First-principles data

r2SCAN meta-GGA predicts that the (001) face of orthorhombic TaMn2B4 (tantalum manganese boride) in Immm has a surface energy of 2.19 J/m2. PET-OMat-S (machine-learned potential) predicts that the (010) surface of Nb3WMo2 in Cm (9.6 Å film) has a surface energy of 2.96 J/m2. r2SCAN meta-GGA predicts that the (51-2) face of monoclinic AgCdAlTe3 (silver cadmium aluminum telluride) in Cm has a surface energy of 0.30 J/m2. r2SCAN meta-GGA predicts that the (21-30) face of hexagonal LaS (lanthanum sulfide) in P63/mmc has a surface energy of 0.91 J/m2. LDA (VWN) gives the (100) surface of Ag5Sn in Cmmm (4.2 Å film) (remark: doubtful: it includes the strain energy of another functional's geometry) a surface energy of 1.12 J/m2. r2SCAN meta-GGA gives an orthorhombic intermetallic Ca3Cu4Zn4(310) slab in Immm a surface energy of 0.89 J/m2. r2SCAN meta-GGA predicts that a tetragonal intermetallic HfPt2(110) slab in I4/mmm has a surface energy of 1.52 J/m2. r2SCAN meta-GGA gives a cubic intermetallic TaNb6Al(201) slab in Pm-3 a surface energy of 2.46 J/m2. r2SCAN+rVV10 predicts that the (100) surface of TiP2O6S in Fdd2 has a surface energy of 0.64 J/m2. r2SCAN meta-GGA predicts that a trigonal AlGe2Si2As(20-21) slab in P3m1 (remark: may be polar) has a surface energy of 1.28 J/m2. r2SCAN+rVV10 predicts that a triclinic Y4CoGa3W4O24(100) slab in P1 (non-spin-polarized) has a surface energy of 1.38 J/m2. DFT-LDA gives an orthorhombic intermetallic Sc5Bi(100) slab in Cmmm (film 4.5 angstroms in thickness) (remark: doubtful: it includes the strain energy of another functional's geometry) a surface energy of 1.33 J/m2. r2SCAN meta-GGA gives an orthorhombic PrRe2SiC(112) slab in Cmcm a surface energy of 1.88 J/m2. DFT (PBEsol) gives the (110) surface of V2Ir3Zn in P4/mmm (7.9 Å film) a surface energy of 2.93 J/m2. r2SCAN+rVV10 gives the (101) surface of La2Te in Pnma a surface energy of 0.77 J/m2. r2SCAN+rVV10 gives the (11-20) surface of Ba3Sr3Bi2N2 in P63/mmc a surface energy of 0.72 J/m2. r2SCAN+rVV10 gives the (100) face of orthorhombic PbGa2O4 (lead gallium oxide) in Ama2 a surface energy of 0.97 J/m2. r2SCAN meta-GGA predicts that the (102) surface of In2GaAlP4 in I-42m has a surface energy of 0.81 J/m2. r2SCAN+rVV10 gives a tetragonal intermetallic Th2Bi(001) slab in I4/mmm a surface energy of 0.94 J/m2. r2SCAN+rVV10 gives the (001) surface of AgInI4 in I-4 a surface energy of 0.22 J/m2. HISS gives a tetragonal intermetallic Mg5Pd4In4(110) slab in I4/m (film 8.6 angstroms in thickness) (remark: doubtful: it includes the strain energy of another functional's geometry) a surface energy of 0.79 J/m2. r2SCAN meta-GGA predicts that a bcc Cs(110) slab (terminated by a half-occupied layer of Cs over Cs) has a surface energy of 0.11 J/m2. r2SCAN meta-GGA predicts that an orthorhombic intermetallic YAuAl(001) slab in Pnma (terminated by Y over Au) has a surface energy of 1.54 J/m2. r2SCAN+rVV10 predicts that a monoclinic ordered CdGeSb1.5P0.5(100) slab in C2 has a surface energy of 0.64 J/m2. r2SCAN+U gives the (001) surface of Ba2CrO4 in P21/c (ending in Ba over O, pattern: 1 of 2 that end so) a surface energy of 0.61 J/m2. HISS gives the (100) surface of Cr2NiB2 in Immm (10.6 Å film) (remark: doubtful: it includes the strain energy of another functional's geometry) a surface energy of 4.09 J/m2. r2SCAN+rVV10 predicts that the (40-1) surface of Ag2Bi2WO7 in Cc has a surface energy of 0.77 J/m2. r2SCAN+D4 predicts that a rhombohedral Tb2CBr2(0001) slab in R-3m has a surface energy of 0.09 J/m2. r2SCAN meta-GGA predicts that the (122) face of triclinic CuMg7In8F40 (copper magnesium indium fluoride) in P-1 has a surface energy of 0.62 J/m2. r2SCAN+rVV10 predicts that the (001) surface of Hg3Te2I2 in C2 has a surface energy of 0.22 J/m2. r2SCAN+rVV10 predicts that a cubic ordered Cd0.25Zn0.75S(331) slab in P-43m (remark: may be polar) has a surface energy of 0.82 J/m2. RPBE predicts that the (01-15) face of rhombohedral In2BiTe (indium bismuth telluride) in R-3m has a surface energy of 0.08 J/m2.